Sc$_2$Rh$_5$AlB$_2$ [#127], electrons as charge carriers by r2SCAN+SOC (remark: The undoped crystal's own electrons and holes change the coefficient by 10 μV/K or more up to 10²¹ per cm³ at 300 K, up to 10²¹ at 600 K and up to 10²¹ at 900 K, and the second set's often at heavier doping and lower temperature too. Those values, of which some even have their sign reversed, hang on the overlap, and on giving electrons and holes the same relaxation time. r2SCAN can close a real gap. HSE06 gives these bands no gap) => S (300 K, doping 1e+18 cm⁻³) 26 μV K⁻¹, S (300 K, doping 1e+19 cm⁻³) 26 μV K⁻¹, S (300 K, doping 1e+20 cm⁻³) 26 μV K⁻¹, S (300 K, doping 1e+21 cm⁻³) 25 μV K⁻¹
Zn$_4$SSe$_3$ [#156] by DFT (r2SCAN) (remark: without LO-TO splitting) => maximum zone-center phonon frequency (no LO-TO splitting) 316 cm-1
Pd9AuZn2 [P4/mmm] by DFT (r2SCAN) => real permittivity ε′ at 633 nm -11, imaginary part of the dielectric function at 633 nm 17
Zr3Sn2S8 [C2/m] by r2SCAN+rVV10 => electron effective mass m$_n$* (density of states) 0.70 m_0, 300 K effective density of conduction-band states N$_C$ 1.5e+19 cm^-3, energy separation between the two lowest conduction bands 0.38 eV, hole effective mass m$_p$* 0.55 m_0, m$_{dh}$* 1.0 m_0, effective density of states in the valence band at 300 K 2.6e+19 cm^-3
FeNbN [#129] by DFT (r2SCAN) => μ_Fe 2.46 μ_B, μ_Nb -0.15 μ_B
Sn on Si(001) by DFT (r2SCAN) => interfacial energy 0.65 J m⁻²
HfRhAgSn [F-43m] by hybrid DFT (HSE06) => formation energy from the elements -0.51 eV per atom
La$_4$Co$_3$FeO$_{12}$ [#2] by r2SCAN+U => EFG V$_{zz}$ (Fe) -1.57 ×10²¹ V/m², asymmetry parameter of the electric field gradient at Fe 0.52
KAc$_2$UO$_6$ [#58] by r2SCAN+U => magnetization 0.062 T
Ti$_3$PSe$_3$ [#214] by DFT (r2SCAN) => Ti 3d partial density of states at the Fermi level per eV per Ti atom 0.49, P 3p partial density of states at the Fermi level per eV per P atom 0.015, Se 4p partial density of states at the Fermi level per eV per Se atom 0.10
CaU3P4 [Cmmm] by DFT (r2SCAN) => maximum ρλ over the transport axes 36.6 ×10⁻¹⁶ Ω m², spin polarization of the current -19 %
BaLa$_2$PdO$_5$ [#127] by GW (G₀W₀@r2SCAN) => calculated band-gap energy 4.33 eV
NaYVWO6 [P21] by r2SCANh => calculated band-gap energy 1.47 eV
GeAsTe [Pnna], at 300 K by r2SCAN+rVV10 => lattice thermal conductivity along the a axis within a single 100 nm grain 2.2 W m⁻¹ K⁻¹, κ$_L$ along b in a single 100 nm grain 1.9 W m⁻¹ K⁻¹, lattice thermal conductivity along the c axis within a single 100 nm grain 0.36 W m⁻¹ K⁻¹
BaAg$_5$Ga$_2$ [#71] by DFT (r2SCAN) => avg. Bader charge (Ba) 1.28 e, avg. Bader charge (Ag) -0.27 e, avg. Bader charge (Ga) 0.04 e
CaMg5Se6 [C2/m] by DFT (PBEsol) => volume 21.1 Å³ per atom
BaZnSn$_3$ [#107] by DFT (r2SCAN) => number of electrons in occupied 5p states per Sn atom 3.1, tin 5p band centre (filled states only, Fermi level at zero) -2.94 eV
LaRh$_6$Sn$_4$ [#187] by DFT (r2SCAN) => volume 18.4 Å³ per atom
CuReO$_3$F$_2$ [#11] by DFT (r2SCAN) => avg. Bader charge (Cu) 1.10 e, avg. Bader charge (Re) 3.10 e, avg. Bader charge (O) -0.93 e, avg. Bader charge (F) -0.71 e
BaZrSiO5 [C2/c] by DFT (r2SCAN) => E_above_hull 45 meV atom⁻¹, E$_{coh}$ 6.71 eV per atom, mass per unit volume 4.86 g/cm3
MnCrAlB$_2$ [#12] by DFT (r2SCAN) => incompressibility 250 GPa
a-C$_{74}$Si$_{21}$O$_5$ (2.831 g/cc) by r2SCAN+rVV10 (remark: a learned potential made the glass) => modulus of elasticity 297.538 GPa, CN_avg 3.467, average bond length 1.654 angstrom, formation energy per atom 0.304 eV per atom, pressure 8.404 GPa
Li$_3$FeH$_7$ [#8] by DFT (r2SCAN) => splitting of the top two valence bands 0.00 eV
Ce3ZrO7 [Cmcm] by r2SCAN+U => magnetization 0.14 T, electron spin polarisation at ε$_F$ 100 %